DFT results

Within vdW-DF-cx, a sheet of 1T-TaS2 (P-3m1) (2 layers) is found to have an average DOS within approximately ±0.2 eV of the Fermi level of 0.547 states/eV per atom. Within LDA, Fe1 In1 Mn2 N1 (P4/mmm) is found to have an average DOS within approximately ±0.2 eV of the Fermi level of 0.900 states/eV per atom, a near-E_F spin polarization of -17.90 % and a maximum atom-resolved spin moment of 1.087 Bohr magnetons. Ga1 Ru1 Zn1 (Cmcm) was studied in PBEsol, where its average DOS within approximately ±0.2 eV of the Fermi level equals 0.458 states/eV per atom, its arithmetic mean of the Voigt and Reuss shear moduli equals 54.49 GPa, its Young's modulus (Voigt–Reuss–Hill average) equals 147.0 GPa, its direction-averaged Drude plasma frequency equals 4.021 eV, its bulk resistivity × MFP, directional mean equals 14.70 10⁻¹⁶ Ω m² and its Poisson's ratio (Hill) equals 0.349. Within HSE06+D3(BJ), a sheet of InAlTe3 (R3m) (2 layers) is found to have an average DOS within approximately ±0.2 eV of the Fermi level of 0.214 states/eV per atom. Ir2 Ni2 V1 (C2/m) was studied in optB88-vdW (remark: doubtful: the average over energy may be far from the value at the Fermi level itself, and can even change the other way), where its average DOS within approximately ±0.2 eV of the Fermi level equals 1.355 states/eV per atom. an Au2 N1 Sr4(001) slab (I4/mmm) (15.7 Å film) was studied in r2SCAN+SOC (remark: doubtful), where its average DOS within approximately ±0.2 eV of the Fermi level equals 0.482 states/eV per atom. Within r²SCAN, Y2Fe4Si3Ge (Amm2) (-2.4% biaxial strain in the (001) plane) is found to have an average DOS within approximately ±0.2 eV of the Fermi level of 0.966 states/eV per atom, a strain energy of 15.29 meV atom⁻¹ and an average in-plane normal stress (+ tensile, − compressive) of -6.515 GPa. Within mBEEF, gamma-MoC (P-6m2) (+1.5% biaxial strain in the (0001) plane, other dimensions held) is found to have an average DOS within approximately ±0.2 eV of the Fermi level of 0.207 states/eV per atom, a mean Fermi speed of 5.749 10⁵ m/s, a strain energy of 11.65 meV atom⁻¹ and an average in-plane normal stress (+ tensile, − compressive) of 12.03 GPa.